Calculated properties

Compound, Space group, Functional, Result
C1 Mo2, P-3m1, HSE, volume of the conventional unit cell (Z = 1) 36.74 Å³; volume per atom 12.25 Å³
L12 Pt3Cd, -, HSE, cell volume V (4 atoms) 63.80 Å³; volume per atom 15.95 Å³